{"formula": "Fe8Co2Ga", "sg": "C2/m", "case": "(40-3) surface", "xc": "r2SCAN", "surface energy γ [J/m2]": 2.4}
{"formula": "Al(IO3)3", "sg": "P63", "case": "(11-20) surface", "xc": "r2SCAN", "surface energy γ [J/m2]": 0.6}
{"formula": "Mn3Al2B2 (131) surface", "sg": "Cmmm", "xc": "r2SCAN", "surface energy γ [J/m2]": 1.9}
{"formula": "ScNbN2 (10-14) surface", "sg": "R-3m", "xc": "r2SCAN", "surface energy γ [J/m2]": 1.4}
{"formula": "Ti5CuSb2 (001) surface", "sg": "I4/mcm", "xc": "r2SCAN", "surface energy γ [J/m2]": 1.5}
{"formula": "ZnMoN2 (10-10) surface", "sg": "P6_3mc", "case": "top layer ZnMoN2, then ZnMoN2", "xc": "r2SCAN", "surface energy γ [J/m2]": 2.6}
{"formula": "PdSi64", "sg": "P-43m", "case": "(110) surface", "xc": "r2SCAN", "remark": "may be polar", "surface energy γ [J/m2]": 1.6}
{"formula": "Zr5Al3N (11-22) surface", "sg": "P6_3/mcm", "xc": "r2SCAN", "surface energy γ [J/m2]": 1.8}
{"formula": "HgCdS2 (100) surface", "sg": "Pna2_1", "case": "top layer HgCdS2, then HgCdS2", "xc": "r²SCAN+rVV10", "surface energy γ [J/m2]": 0.4}
{"formula": "arsenopyrite-type FeSbS (100) surface", "case": "top layer Sb, then Fe", "xc": "r2SCAN", "surface energy γ [J/m2]": 1.1}
{"formula": "GaB4As5 (100) surface", "sg": "I-4m2", "xc": "r²SCAN+rVV10", "surface energy γ [J/m2]": 1.3}
{"formula": "Fe2VAl", "sg": "Fm-3m", "case": "(210) surface, no spin", "xc": "r2SCAN", "surface energy γ [J/m2]": 3.6}
{"formula": "Cu2HfO4 (103) surface", "sg": "I4_1/a", "xc": "r²SCAN+U", "surface energy γ [J/m2]": 1.7}
{"formula": "half-Heusler ZrRhSb (331) surface", "xc": "r²SCAN+rVV10", "remark": "may be polar", "surface energy γ [J/m2]": 2.1}
{"formula": "Ba2InAs2F", "sg": "I-42d", "case": "(211) surface", "xc": "r²SCAN+rVV10", "surface energy γ [J/m2]": 0.6}
{"formula": "TaNbO4 (001) surface", "sg": "C2/m", "case": "top layer O, then Ta", "xc": "r2SCAN", "surface energy γ [J/m2]": 0.9}
{"formula": "LiGaSn2Se6 (11-1) surface", "sg": "Cc", "xc": "r2SCAN", "surface energy γ [J/m2]": 0.2}
{"formula": "Y3BiO7 (001) surface", "sg": "P-1", "case": "top layer a half-occupied layer of Bi, then O", "xc": "r2SCAN", "surface energy γ [J/m2]": 1.3}
{"formula": "Ba4Mg(CN2)4F2 (120) surface", "sg": "I-4", "xc": "r2SCAN", "surface energy γ [J/m2]": 0.5}
{"formula": "Hf2CN4 (10-11) surface", "sg": "P-3m1", "case": "8.5 Å thick", "xc": "PBEsol", "surface energy γ [J/m2]": 1.0}
{"formula": "Cd2SeS (10-10) surface", "sg": "P3m1", "xc": "r2SCAN", "surface energy γ [J/m2]": 0.4}
{"formula": "Sc3Zn4Al2", "sg": "C2/m", "case": "(001) surface, 21.8 Å film", "xc": "HSE06", "remark": "doubtful: it includes the strain energy of another functional's geometry", "surface energy γ [J/m2]": 1.2}
{"formula": "BaMgS2 (101) surface", "sg": "Pnma", "xc": "r2SCAN", "remark": "perhaps lowered by a distortion", "surface energy γ [J/m2]": 0.6}
{"formula": "LaOF (211) surface", "sg": "F-43m", "xc": "r2SCAN", "surface energy γ [J/m2]": 1.0}
{"formula": "Si17As12 (111) surface", "sg": "F-43m", "xc": "r2SCAN", "surface energy γ [J/m2]": 0.4}
{"formula": "BaCu2GaS4 (100) surface", "sg": "I-42m", "case": "9.5 Å thick", "xc": "r²SCAN+D3(BJ)-ATM+SOC", "remark": "doubtful: it includes the strain energy of another functional's geometry", "surface energy γ [J/m2]": 0.5}
{"formula": "Na6LiSc14As7S14 (01-12) surface", "sg": "R-3", "xc": "r²SCAN+rVV10", "surface energy γ [J/m2]": 0.9}
{"formula": "AgZn2InTe4", "sg": "I-42m", "case": "(101) surface", "xc": "r²SCAN+rVV10", "surface energy γ [J/m2]": 0.5}
{"formula": "Au2Zn3", "sg": "P-3m1", "case": "(0001) surface, 10.6 Å film", "xc": "PET-MAD-S 1.6 (machine-learned potential)", "surface energy γ [J/m2]": 1.0}
{"formula": "Sc(H2PO4)3", "sg": "R3c", "case": "(10-10) surface", "xc": "r²SCAN+rVV10", "surface energy γ [J/m2]": 0.3}
{"formula": "ThIr2Ge2", "sg": "P4/nmm", "case": "(103) surface", "xc": "r2SCAN", "surface energy γ [J/m2]": 1.5}
{"formula": "pyrite-type GeN2 (210) surface", "case": "top layer a half-occupied layer of N, then a half-occupied layer of Ge, a half-occupied layer of N and N", "xc": "r2SCAN", "surface energy γ [J/m2]": 2.6}